Computed values

MS2 gives tetragonal Cd2PbSe3 (I-4m2, tetragonal) a unit-cell volume of 381.6 Å³ and a number of formula units Z of 2.

r2SCAN predicts that Ag3Al4 (Imm2) has a cell volume V (Z = 2) of 229.5 Å³.

MACE-MPA-0 (machine-learned potential) gives L12 TiPt3 a cell volume V of 61.31 Å³ and a number of formula units Z of 1.

TPSS predicts that beta-SrCN2 (R-3m, rhombohedral) has a volume of the unit cell (hexagonal axes) of 210.1 Å³ and a number of formula units Z of 3.

PBEsol predicts that orthorhombic BaTiO3 has a unit cell volume (10 atoms) of 126.8 Å³.

PET-OMat-S (machine-learned potential) predicts that hexagonal Th5Sn3 (P6_3/mcm, hexagonal) has a conventional cell volume of 500.3 Å³ and a number of formula units Z of 2.

r2SCAN predicts that tetragonal CaLiGa3 (I-4m2, tetragonal) has a unit cell volume of 193.7 Å³ and a number of formula units Z of 2.

SevenNet-l3i5 (machine-learned potential) predicts that tetragonal ZrOS (P4/nmm) has a conventional cell volume (6 atoms) of 84.31 Å³.

HSE06 predicts that tetragonal LaSnO (P4/nmm, tetragonal) has a volume of the conventional unit cell (Z = 2) of 139.9 Å³.

r2SCAN predicts that RbCl3 (P-1) has a unit cell volume (Z = 2) of 316.7 Å³ and a volume per atom of 39.58 Å³.

PBEsol+D4 predicts that tetragonal CsRbNa2S2 (P4mm, tetragonal) has a cell volume of 166.8 Å³, a number of formula units Z of 1 and a volume per atom of 27.81 Å³.

r2SCAN gives cubic TaNi4Ir (F-43m, cubic) a volume of the conventional unit cell of 287.0 Å³ and a number of atoms in the cell of 24.

PBEsol predicts that orthorhombic Sc2Nb2SnGe (Imma, orthorhombic) has a unit cell volume of 474.0 Å³ and a number of formula units Z of 4.

PBE gives orthorhombic MgZn3O4 (Pmm2, orthorhombic) a unit cell volume of 98.30 Å³ and a number of atoms in the cell of 8.

r2SCAN gives orthorhombic NiBe3 (Immm, orthorhombic) a cell volume (8 atoms) of 66.56 Å³ and a volume per atom of 8.320 Å³.

PBEsol predicts that monoclinic Sn2Si5Ge (Pm, monoclinic) has a unit cell volume of 189.6 Å³ and a number of formula units Z of 1.

PBEsol predicts that CdSb2 (I4122) has a cell volume of 367.5 Å³ and a number of atoms in the cell of 12.

r2SCAN+rVV10 gives trigonal ReNb2S2Se4 (P3m1, trigonal) a volume of the unit cell (9 atoms) of 186.1 Å³ and a volume per atom of 20.68 Å³.

PET-OMat-S (machine-learned potential) predicts that Li2NaPb (Fm-3m) has a unit cell volume of 346.9 Å³ and a number of atoms in the cell of 16.

r2SCAN gives MgCuP (P4/nmm) a conventional cell volume (Z = 2) of 89.77 Å³ and a volume per atom of 14.96 Å³.

r2SCAN gives monoclinic Sc2HfN3 (C2/m, monoclinic) a volume of the unit cell of 274.1 Å³ and a number of atoms in the cell of 24.

r2SCAN gives Zn2PSb3 (Cmc21) a cell volume of 657.2 Å³ and a number of atoms in the cell of 24.

r2SCAN gives orthorhombic Ca3Zn4 (Immm, orthorhombic) a unit cell volume of 339.8 Å³ and a number of formula units Z of 2.

RPBE gives monoclinic YNbO4 (P2/c, monoclinic) a unit cell volume (Z = 2) of 153.9 Å³.

PET-OMat-S (machine-learned potential) gives trigonal BaAlZn2Ga2 (P-3m1, trigonal) a volume of the conventional unit cell of 134.3 Å³, a number of formula units Z of 1 and a volume per atom of 22.38 Å³.

PBEsol predicts that orthorhombic LiAgCu4Ga2S8 (Amm2, orthorhombic) has a unit cell volume of 591.2 Å³ and a number of atoms in the cell of 32.

LC-ωPBE gives KLiBe2P2 (C2/m) a unit cell volume of 201.3 Å³ and a number of atoms in the cell of 12.

r2SCAN gives monoclinic GeMoO4 (P2/c, monoclinic) a volume of the unit cell (Z = 2) of 120.4 Å³ and a volume per atom of 10.03 Å³.

r2SCAN+rVV10 predicts that hexagonal ScTiSbO6 (P6_322, hexagonal) has a conventional cell volume of 208.8 Å³ and a number of atoms in the cell of 18.

r2SCAN gives tetragonal Ra4SnBi (P4/mmm, tetragonal) a volume of the unit cell (6 atoms) of 323.4 Å³.

SevenNet-l3i5 (machine-learned potential) gives monoclinic Au3Co2NiO6 (C2/m, monoclinic) (remark: not the ground state) a volume of the unit cell (Z = 2) of 281.4 Å³ and a volume per atom of 11.73 Å³.

r2SCAN predicts that orthorhombic TbScS3 (Pnma, orthorhombic) has a volume of the unit cell of 427.0 Å³ and a number of formula units Z of 4.